Computed values

With MACE-MPA-0 (machine-learned potential), we obtain for MoCu3Co2 [P-6m2] a unit cell volume of 73.99 Å³ and a number of formula units Z of 1.
With r²SCAN, we obtain for La4CoSn2 [P21/m] a volume of the unit cell (Z = 2) of 437.1 Å³.
Calculations on Mn3RuIr12 [P4/mmm] with r²SCAN yield a unit cell volume of 223.4 Å³ and a number of atoms in the cell of 16.
With revTPSS, we obtain for ordered InP0.5As0.5 [P-4m2] a cell volume V (4 atoms) of 108.8 Å³.